Calculated properties

With r2SCAN+SOC, we obtain for Tutton salt Cs$_{2}$Mg(SO$_{4}$)$_{2}$·6H$_{2}$O a hole-band spin splitting of 0.00 meV, a valence-band spin-splitting coefficient α of 0.00 eV Å, a spin splitting of the conduction band of 0.00 meV and a spin-splitting coefficient α for conduction electrons of 0.00 eV Å.
With DFT (r2SCAN), we obtain for Cs$_{2}$K$_{2}$Mg$_{4}$SbAs$_{3}$ [I4mm] (-1.5% biaxial strain parallel to (001)) an E$_{strained}$ − E$_{unstrained}$ of 2.402 meV atom⁻¹ and an average in-plane stress (tensile positive) of -0.843 GPa.
With r2SCAN+rVV10, we obtain for C$_{16}$H$_{13}$CuIN$_{2}$P [P$\bar{1}$] an occupation n_2p per N atom of 3.4, a centroid of the occupied N 2p PDOS (E$_{VBM}$ = 0) of -5.37 eV, an occupation n_1s per H atom of 0.7, a centroid of the occupied H 1s PDOS (E$_{VBM}$ = 0) of -6.63 eV, an occupation n_3d per Cu atom of 9.7 and a centroid of the occupied Cu 3d PDOS (E$_{VBM}$ = 0) of -1.28 eV.
With DFT (r2SCAN), we obtain for Sc$_{5}$As$_{4}$S [Immm] an unscreened free-electron (Drude) plasma energy of 3.51 eV, a minimum Drude plasma frequency over polarization directions of 3.41 eV, a ħω of the lowest plasmon of 0.89 eV, a spectral width of the transmission window above the plasmon of 0.00 eV, an opaque-surface solar absorptance α$_{sol}$ of 60 % and a visible transmittance T$_{vis}$ at a film thickness of 10 nm of 35 %.